Calculations on La3Pd2Al9 (Immm) with DFT (r2SCAN) yield a unit cell volume (Z = 2) of 571.8 Å³.
With optPBE-vdW, we obtain for Ta8Te3 (R-3m) a conventional cell volume (hexagonal axes) of 669.4 Å³ and a number of formula units Z of 3.
With r2SCAN+U, we obtain for CuNi2FeO4 (Cmmm) a cell volume V of 304.6 Å³ and a number of formula units Z of 4.
With r2SCAN+rVV10, we obtain for Li3PmSm2Te6 (C2/m) a unit-cell volume (Z = 2) of 707.5 Å³ and a volume per atom of 29.48 Å³.
Calculations on RbLa3Hf4Sb2Te2O24 (P1) with DFT (r2SCAN) yield a unit cell volume (36 atoms) of 488.9 Å³.
Calculations on Hf2ZrN2 (R3m) with SevenNet-0 (machine-learned potential) yield a unit cell volume (hexagonal axes, 15 atoms) of 213.2 Å³.
With MACE-MPA-0 (machine-learned potential), we obtain for Y3AlO6 (Cm) a cell volume of 298.1 Å³ and a number of atoms in the cell of 20.
Calculations on Cu5Sn (R32) with DFT (r2SCAN) yield a unit-cell volume (hexagonal axes, 18 atoms) of 236.4 Å³.
Calculations on CrTiWN3 (P3m1) with r2SCAN+rVV10 yield a volume of the conventional unit cell (Z = 1) of 55.62 Å³.
Calculations on zincblende CdS (F-43m) with DFT (r2SCAN) yield a volume of the unit cell of 203.1 Å³, a number of atoms in the cell of 8 and a volume per atom of 25.38 Å³.
Calculations on MgTaNi2 (Fm-3m) with DFT (r2SCAN) yield a unit cell volume (Z = 4) of 220.2 Å³ and a volume per atom of 13.76 Å³.
With MACE-MPA-0 (machine-learned potential), we obtain for InGeBr3 (R-3) (remark: doubtful: it relaxed to a cell whose proportions differ from the given one's by over 8%) a volume of the conventional unit cell (hexagonal axes, Z = 6) of 1276 Å³.